- La2RuTl (P4/mmm): r2SCAN+rVV10 total magnetic moment per formula unit 0.00 μB